C10H14B2Cl4N2O4Pt (P-1) by r2SCAN+rVV10 => elastic constant (C44) 10.1 GPa, elastic constant (C55) 18.7 GPa, elastic constant (C66) 7.7 GPa, elastic constant (C14) -7.2 GPa, elastic constant (C15) -2.6 GPa, elastic constant (C16) 6.2 GPa
F5NaRbY (C2/c) by DFT-r2SCAN => nearest neighbours (Y–F) 2.16 Å, nearest neighbours (Na–F) 2.17 Å, nearest neighbours (Rb–F) 2.86 Å
CrRh (P4/mmm) by DFT-PBEsol => elastic Debye temperature 573.6 K
Al2AsBi (I-42d) by HSE06 with spin–orbit coupling => undoped Seebeck coefficient (600 K) -452 μV/K, undoped Seebeck coefficient (900 K) -273 μV/K
BaMg2O8V2 (R-3), at 600 K by DFT-r2SCAN => median free path (heat carriers) 3.4 nm, median speed (heat carriers) 2.6 km/s, median lifetime (heat carriers) 1.2 ps
Cl2F2KSc (P4/mmm) by DFT-r2SCAN => electron density of states mass 5.0 m_e, effective density of conduction states at 300 K 2.8e+20 per cm³, distance to the next conduction band 0.00 eV, hole mass 2.0 m_e, hole density of states mass 4.4 m_e, effective density of valence states at 300 K 2.3e+20 per cm³
LiO4ScSi (Pnma) by DFT-r2SCAN => energy above hull 0.0 meV/atom, cohesive energy 6.32 eV/atom, density 3.20 g/cm³
CaO10S3 (P2_1/c), (001) facet, outermost layer O (out of 3 O), subsurface O, S, O, 2 O (out of 3 O), SO, O, O, CaO2, 2 S, CaO2, O, O, SO, 3 O, O, S, O, O, S, O, 3 O, SO and 2 O by DFT-r2SCAN => outer atoms move out from slab middle (O) 0.06 Å
L12 TiIr3 (Pm-3m), W substituting for Ti, 1 in 8 by rVV10 => density of states within about 0.4 eV of the Fermi level 0.653 states/eV per atom
Al3IrLa3Si2 (P-62m), (0001) facet, outermost layer Al3Si2, subsurface La3Ir and, on the other side, outermost layer La3Ir, subsurface Al3Si2 by DFT-r2SCAN => mean surface energy 1.65 J/m², mean tensile surface stress averaged over directions 2.4 N/m
O3SZr2 (P4/nmm) by DFT-r2SCAN => energy of formation -3.23 eV per atom
CdKSb (P4/nmm), Li at the Cd position by DFT-HSE06 => transition level above valence band (0/-1) 0.03 eV, transition level below conduction band (0/-1) 0.34 eV